DFT results

According to PET-OMAD-S (machine-learned potential), Pd4Zn2GaSn in P4/mmm has a frequency of the lowest Γ-point optical mode (negative values denote imaginary frequencies) of 84.29 cm⁻¹.
At the PET-MAD-S 1.6 (machine-learned potential) level, ordered In$_{0.5}$Al$_{0.25}$Ga$_{0.25}$S in I$\bar{4}$2m shows a frequency of the lowest Γ-point optical mode (negative values denote imaginary frequencies) of -54.66 cm⁻¹.
At the DFT-r2SCAN level, Ba$_{4}$AsTe$_{2}$I in I4/mmm shows a frequency of the lowest Γ-point optical mode (negative values denote imaginary frequencies) of 40.41 cm⁻¹.
According to DFT-HSE06, LaAuSe$_{2}$ in Pnnm (ε$_{biax}$ = -1.5% in the (010) plane) has a frequency of the lowest Γ-point optical mode (negative values denote imaginary frequencies) of 25.62 cm⁻¹.
According to r2SCAN+D3(BJ), carbon disulfide in Cmce (pressurized to 1.5 GPa) has a frequency of the lowest Γ-point optical mode (negative values denote imaginary frequencies) of 56.14 cm⁻¹.
According to DFT-HSE06, ordered AgIn$_{0.5}$Ga$_{0.5}$F$_{3}$ in C2/m (at the lattice parameters of Ag$_{2}$AuGaF$_{6}$) has a frequency of the lowest Γ-point optical mode (negative values denote imaginary frequencies) of -40.11 cm⁻¹.
At the DFT (LDA) level, AsCl$_{2}$Br in P1 (pressurized to 8 GPa) shows a frequency of the lowest Γ-point optical mode (negative values denote imaginary frequencies) of 69.23 cm⁻¹.
At the rVV10 level, LuH$_{2}$Cl in R$\bar{3}$m (at the lattice parameters of LuH$_{2}$Br) shows a frequency of the lowest Γ-point optical mode (negative values denote imaginary frequencies) of 46.01 cm⁻¹.
According to DFT-PBEsol, A15 Mo$_{3}$Sn (ε$_{biax}$ = -1.6% in the (110) plane) has a frequency of the lowest Γ-point optical mode (negative values denote imaginary frequencies) of 104.5 cm⁻¹.
At the DFT-PBEsol level, Ti3Pd5 in P4/mmm shows a frequency of the lowest Γ-point optical mode (negative values denote imaginary frequencies) of 65.96 cm⁻¹.
According to DFT-r2SCAN, CaLaInSn in F-43m has a frequency of the lowest Γ-point optical mode (negative values denote imaginary frequencies) of 102.2 cm⁻¹.
According to PET-OMat-S (machine-learned potential), TiMoNiAl in F$\bar{4}$3m has a frequency of the lowest Γ-point optical mode (negative values denote imaginary frequencies) of 178.1 cm⁻¹.